{"formula": "hexagonal Zr4Ti3", "sg": "P63/m, no. 176", "xc": "r²SCAN", "product of resistivity and electron mean free path along the least favourable axis [×10⁻¹⁶ Ω m²]": 30.6}
{"formula": "hexagonal HfTiSnC", "sg": "P63mc, no. 186", "xc": "r²SCAN", "elastic shear modulus [GPa]": 96.3, "Young's modulus of elasticity [GPa]": 236, "Poisson's ratio": 0.23, "mass density [g/cm^3]": 9.19, "inverse volume compressibility [GPa]": 145, "A^U": 0.00}
{"formula": "(001) tetragonal Sr2Pt4Al3Sn surface", "sg": "P-4m2, no. 115", "case": "top layer Sr, then Pt", "xc": "r²SCAN", "electron work function [eV]": 2.02}
{"formula": "Mo5Mn5Si6", "sg": "Amm2", "xc": "r²SCAN", "elastic shear modulus [GPa]": 111, "Young's modulus of elasticity [GPa]": 279, "Poisson's ratio": 0.25, "mass density [g/cm^3]": 7.27, "inverse volume compressibility [GPa]": 186, "A^U": 0.26}